Computed values

## Cmcm TiSi2(021) on Fm-3m TiN(100)
r2SCAN+rVV10 results
ideal work of separation: 1.50 J/m^2
shortest distance across the interface: 1.89 angstrom
ΔΦ (TiSi2 relative to TiN): 2.03 eV

## Cs2AuCl (R3m)
PBEsol results
lowest optical-branch frequency at the BZ center (negative for an imaginary mode): 42.49 cm^-1

## Tl on Ga2AsP(001)
r2SCAN with HSE06 band edges results
remark: this method failed a lab check: a barrier's change between two contacts on one III–V crystal; this method failed a lab check: a barrier's change between two nitrides or other such compounds on Si or Ge
electron injection barrier: 1.27 eV
hole injection barrier: 0.54 eV

## orthorhombic vanadium tetrafluoride (Pmna)
r2SCAN+U+rVV10 results
Pugh's ratio B/G: 1.36
longitudinal sound velocity: 4.11 km s⁻¹
transverse elastic wave velocity vt: 2.51 km s⁻¹
average sound velocity: 2.77 km s⁻¹
Debye temperature (ΘD): 359 K
minimum lattice thermal conductivity: 0.96 W m⁻¹ K⁻¹